Simulation summary

r2SCAN+rVV10 gives WOBr3 (P-1) a ρ of 5.86 g cm⁻³ and an energy of cohesion of 4.22 eV/atom. Experiment gives WOBr3 (phase not stated) a density of 5.87 g/cm³.
r2SCAN+rVV10 gives half-Heusler BiPdLa a ρ of 9.23 g cm⁻³, an E_hull (compound itself excluded from the hull) of -83 meV/atom and an energy of cohesion of 4.83 eV/atom.
r2SCAN+U+rVV10 gives MnTi2Br8 (C2/m) a ρ of 4.27 g cm⁻³ and an E_hull (compound itself excluded from the hull) of 23 meV/atom.
r2SCAN+rVV10 predicts that In2Te3 (indium telluride) (R3m) has a ρ of 5.97 g cm⁻³, an E_hull (compound itself excluded from the hull) of 28 meV/atom and an energy of cohesion of 2.95 eV/atom. In experiments on In2Te3 (F-43m), the cohesive energy is 2.72 eV per atom (heats of formation). In experiments on In2Te3 (sphalerite, F-43m), the density is 5.8 g/cm³ (high-temperature form).